Simulation summary

We ran r²SCAN+rVV10 on AgAu2TaTe4 in Pma2 and found that its total magnetic moment is 0.00 μB/formula unit.

When GdTh2O5F in P-3m1 is calculated with r2SCAN (remark: the magnetic order is undecided), the total magnetic moment is 7.00 μB/formula unit.

When NiBeB in Cmcm is calculated with r2SCAN, the total magnetic moment is 0.00 μB/formula unit.

We ran r2SCAN on FeMoO4F in C2/c and found that its total magnetic moment is 0.00 μB/formula unit.

When Ti2Ga2Al3Ge in P4mm is calculated with r2SCAN, the total magnetic moment is 0.00 μB/formula unit.

When AuNbS2 in P-6m2 is calculated with r2SCAN, the total magnetic moment is 0.00 μB/formula unit.

We ran LDA on Mn2AlB2 MAB phase in Cmmm and found that its total magnetic moment is 0.22 μB/formula unit.

We ran PBEsol on FePtNi in P3m1 (remark: another spin order may be lower) and found that its total magnetic moment is 3.73 μB/formula unit.